elpasolite Cs2KGaF6 / HSE06 hybrid DFT / unit cell volume (Z = 4): 745.0 Å³
Cd2Zn3O5 (space group Imm2) / SevenNet-l3i5 (machine-learned potential) / cell volume: 281.9 Å³ / number of formula units Z: 2 / volume per atom: 14.09 Å³
V4InAlC2 (space group P-6m2) / r2SCAN meta-GGA / unit cell volume: 100.4 Å³ / number of atoms in the cell: 8 / volume per atom: 12.55 Å³
Y2Ni3AlSi4 (space group P-4m2) / r2SCAN meta-GGA / cell volume (Z = 1): 152.5 Å³
Hf2Ta2PdSe (space group P4/nmm) / rev-vdW-DF2 / unit cell volume (12 atoms): 227.6 Å³
NbRh2 (space group Fd-3m) / SG4 / volume of the unit cell (Z = 8): 364.0 Å³
half-Heusler LiAlSn (space group F-43m) / AM05 / unit-cell volume: 263.8 Å³ / number of atoms in the cell: 12 / volume per atom: 21.98 Å³
3C-SiC / revPBE / unit cell volume: 84.96 Å³ / number of atoms in the cell: 8
C10H8Cl2F2N2Pt (space group P-1) / r2SCAN+D3(BJ) / volume of the unit cell (Z = 1): 289.0 Å³
Zr3GaN (space group Cmcm) / MACE-MPA-0 (machine-learned potential) / cell volume (20 atoms): 340.1 Å³ / volume per atom: 17.01 Å³
CoGe2 (space group Cmce) / r2SCAN meta-GGA / unit cell volume (Z = 8): 338.9 Å³ / volume per atom: 14.12 Å³
Ag5Au4Sb (space group P-1) / r2SCAN meta-GGA / unit cell volume (Z = 1): 181.3 Å³
RhSn2 (space group Fm-3m) / HSE06 hybrid DFT / unit cell volume: 252.6 Å³ / number of atoms in the cell: 12
Cd3HgTe4 (space group Fmm2) / PET-OMat-S (machine-learned potential) / unit cell volume: 1169 Å³ / number of formula units Z: 4
Cu2ZnTiS2Se2 (space group Fmm2) / PET-OMat-S (machine-learned potential) / conventional cell volume: 665.2 Å³ / number of atoms in the cell: 32 / volume per atom: 20.79 Å³
Na3LuF6 (space group Cm) / r2SCAN+rVV10 / unit cell volume (Z = 2): 254.0 Å³ / volume per atom: 12.70 Å³
ZnSiPBi (space group I212121) / GGA-PBEsol / conventional cell volume: 379.6 Å³ / number of atoms in the cell: 16 / volume per atom: 23.73 Å³
Ag (space group Fm-3m) / PBE+rVV10L / unit cell volume (4 atoms): 69.58 Å³
Al4CN2Se (space group I-42m) / GGA-PBEsol / conventional cell volume (Z = 2): 210.5 Å³
C2I4S2 (space group P21/c) / rVV10 / unit cell volume (16 atoms): 482.3 Å³ / volume per atom: 30.15 Å³
VTaCSe2 (space group P3m1) / rVV10 / cell volume (5 atoms): 83.27 Å³ / volume per atom: 16.65 Å³
MnSe2O6 (space group P21/c) / PET-OMat-S (machine-learned potential) / unit cell volume: 264.8 Å³ / number of atoms in the cell: 18
Ca2SnZrO6 (space group Fm-3m) / PET-MAD-S 1.6+D3(BJ) (machine-learned potential) / conventional cell volume: 533.0 Å³ / number of atoms in the cell: 40
MgZnO2 (space group Cmmm) / r2SCAN meta-GGA / cell volume: 197.5 Å³ / number of formula units Z: 4